| Compound | Space group | System | Method | Remark | Result |
|---|---|---|---|---|---|
| HfZr₃Si₂Ge₂ | Pm | - | LAK | - | mean density of states in a window of roughly ±0.2 eV centred on EF 0.229 states/eV per atom |
| K2TlCrBr6 | P21/c | - | r2SCAN+U+rVV10 | - | n-type DOS effective mass 9.6 mₑ; electron effective density of states (Nc) at 300 K 7.5e+20 cm^-3; energy difference from the first conduction band to the next with the same spin 0.00 eV; effective hole mass 3.0 mₑ; mdh* 6.0 mₑ; effective valence band density of states (300 K) 3.7e+20 cm^-3 |
| TiRh₂Al | P4/mmm | - | DFT-PBEsol | - | lowest zone-centre optic mode frequency (negative when imaginary) 136.4 cm^-1 |
| a-Fe–Mo–P (69 at.% Fe, 7 at.% Mo and 24 at.% P) | - | - | DFT-r2SCAN | a learned potential made the glass; this method failed its lab check | phonon thermal conductivity at 300 K 0.82 W/(m K) |
| TlPaWO6 | Imma | - | DFT-HSE06 | - | calculated minimum direct energy gap 3.45 eV; calculated E_gap with SO coupling 3.25 eV; calculated lowest direct bandgap including spin-orbit interaction 3.35 eV |
| Li₂AgPSe₄ | I4̄2m | - | PET-OMAD-S (machine-learned potential) | - | incompressibility 35 GPa |
| YZr₂Ga | Cmcm | (1 1 0) face, 8.3 Å film | DFT-PBEsol | - | E_vac − EF 3.22 eV |
| La₅InSe₄ | I4/m | - | r2SCAN+rVV10 | - | modulus of rigidity (G) 34.5 GPa; E-modulus 88.2 GPa; ν 0.28; density 6.32 g cm⁻³; bulk modulus B 66.0 GPa; universal anisotropic index 2.2 |
| LaPt₃B | P4mm | - | BEEF-vdW | - | mean density of states in a window of roughly ±0.2 eV centred on EF 0.143 states/eV per atom |
| Al₂InGaAsSb₃ | Amm2 | on the lattice of Al2InGaPSb3 | DFT-PBEsol | - | lowest zone-centre optic mode frequency (negative when imaginary) 23.34 cm^-1 |
| Ba₂Zn₂In | C2/m | - | DFT-r2SCAN | - | Bader partial charge averaged over Ba sites 1.08 e; Bader partial charge averaged over Zn sites -0.72 e; Bader partial charge averaged over In sites -0.74 e |
| SrSnB₂S₆ | R3̄ | - | DFT-r2SCAN | - | u_rms,∥c(S, 298 K) 0.171 Å; u_rms of S perpendicular to c at 298 K 0.119 Å |
| Ca3Ga4Al7 | C2/m | - | DFT-r2SCAN | - | second-order elastic constant C11 127 GPa; second-order elastic constant C12 32.5 GPa; second-order elastic constant C13 33.2 GPa; second-order elastic constant C22 115 GPa; second-order elastic constant C23 49.4 GPa; second-order elastic constant C33 108 GPa |
| Na2Np2HfS6 | C2/m | - | DFT-r2SCAN | - | modulus of the Np atomic spin moment with SO coupling 3.47 μ_B; total spin magnetic moment with spin-orbit coupling 7.75 μB per formula unit |
| Cs₆Au₂I₂Br | C2/m | - | r2SCAN+rVV10 | - | total spin magnetic moment with spin-orbit coupling 0.99 μB per formula unit |
| Fr2LiAmBr6 | Fm-3m | - | r2SCAN+rVV10 | - | modulus of the Am atomic spin moment with SO coupling 5.64 μ_B; total spin magnetic moment with spin-orbit coupling 5.84 μB per formula unit |
| FeSi-type OsSi | P2₁3 | (1 0 0) face | DFT-r2SCAN | - | surface formation energy 2.41 J/m^2 |
| Zr₂Be₂SiB | P6̄2m | - | DFT-r2SCAN | - | density 5.02 g cm⁻³; energy relative to the most stable decomposition products 52 meV per atom; cohesive energy per atom 5.66 eV/atom; electronic density of states at the Fermi level N(EF) 0.28 per eV per atom |
| Sr2Eu2SnF10 | I4/mmm | - | DFT-HSE06 | - | calculated band gap 1.44 eV |
| Y₂Pt₃CuSi₄ | P4̄m2 | - | DFT-r2SCAN | - | unscreened Drude ħω_p 5.23 eV; minimum principal-axis bare plasma energy ħω_p,min 4.21 eV; lowest plasmon energy ħω_pl 17.97 eV; negative of the ratio of the real to the imaginary part of the permittivity at 633 nm 0.42; solar energy absorption of an opaque layer 42 %; daylight transmission at 10 nm thickness 43 % |
| Ti₃V₂O₉ | C2/c | - | r2SCAN+U | - | second-order elastic constant C11 378 GPa; second-order elastic constant C12 150 GPa; second-order elastic constant C13 142 GPa; second-order elastic constant C22 378 GPa; second-order elastic constant C23 150 GPa; second-order elastic constant C33 338 GPa |
| KSbO3-type Bi₃Ir₃O₁₁ | - | - | DFT-r2SCAN | - | total magnetic moment per atom 0.00 μ_B/atom |
| C₂₅H₃₀Ag₂B₂F₈N₁₀O₂ | P1 | - | r2SCAN+rVV10 | - | Bader partial charge averaged over F sites -0.87 e |
| C₁₄H₁₈MgO₆ | P2₁/c | - | r2SCAN+rVV10 shifted to the HSE06 gap | - | long-wavelength index of refraction 1.71; ε_inf 2.93; real part of the complex refractive index at 589 nm 1.76; long-wavelength birefringence 0.223; optical birefringence at 589 nm 0.269; Vd 21 |
| Bi₂Ge₃O₉ | P6₃/m | - | r2SCAN+rVV10 | - | enthalpy of formation -1.70 eV/atom |
| NaAgI₆ | P1̄ | - | B1WC | - | calculated band gap 1.02 eV |
| Rb2CeNpS4 | P2/m | - | r2SCAN+rVV10 | - | largest local spin moment inside an integration sphere 3.64 μ_B |
| Ba₃Al(BO₃)₃ | R3̄ | N substitutional on O, site 18f at 0.03 0.89 0.13 | DD-RSH-CAM | - | (1+/0) donor level above the valence band 1.83 eV; donor ionization energy (1+/0) 6.44 eV; acceptor ionization energy (0/1-) 4.27 eV; (0/1-) acceptor level below the conduction band 4.00 eV |
| Fm-3m NiO(100) on C2/m Al2O3(100) | - | - | r2SCAN+rVV10 | - | ideal work of separation 2.19 J/m^2; shortest interatomic distance across the interface 1.93 Å; interfacial dipole -0.48 eV |
| Sc₃Al | P6₃/mmc | (101̄0) face | DFT-r2SCAN | - | surface formation energy 1.42 J/m^2 |
| Ba3P2Se8 | P21/c | N on Se's site, site 4e at 0.12 0.55 0.15, in the growth that favours it most | r2SCAN+rVV10 with HSE06 band edges | further charges may be stable | defect formation energy of the 0 charge state for EF at the valence band edge 2.63 eV; defect formation energy of the -1 charge state for EF at the valence band edge 3.31 eV |
| RuAl₅ | I4/mcm | - | DFT-r2SCAN | - | Ru 4d PDOS at EF (states/eV/Ru atom) 0.50; Al 3p PDOS at EF (states/eV/Al atom) 0.32 |